formula & space group & case & theory & longest Ti bond length in the first coordination shell [Å] & volume change [%] \\
\hline
Zr$_2$Ti$_4$GeAs$_2$ & Amm2 & pressure: 3 GPa & r²SCAN & 3.159 & -2.136 \\